First-principles data

## zirconium nickel antimonide Zr5NiSb3 (P6_3/mcm)
a learned potential, quasi-harmonic to first order, on a structure that the potential relaxed and DFT didn't results
α_c (300 K, MLIP): 13.2 10⁻⁶/K

## Dy-Rh-Bi compound DyRhBi (F-43m)
a learned potential, quasi-harmonic to first order, on a structure that the potential relaxed and DFT didn't results
α_c (300 K, MLIP): 11.5 10⁻⁶/K

## Hf2Zr3Rh3N (P63/mcm)
a learned potential, quasi-harmonic to first order, on a structure that the potential relaxed and DFT didn't results
α_c (300 K, MLIP): 14.3 10⁻⁶/K

## YZr3P4 (Pm-3m)
a learned potential, quasi-harmonic to first order, on a structure that the potential relaxed and DFT didn't results
α_c (300 K, MLIP): 8.3 10⁻⁶/K

## magnesium nickel boride MgNi3B2 (P6_222)
a learned potential, quasi-harmonic to first order, on a structure that the potential relaxed and DFT didn't results
α_c (300 K, MLIP): 8.3 10⁻⁶/K